Computed values

Compound; Symmetry; Theory; Conventional cell volume (24 atoms) [Å³]
Cu2 Hf1 Te3; Cc, monoclinic; HSE06 hybrid DFT; 700.1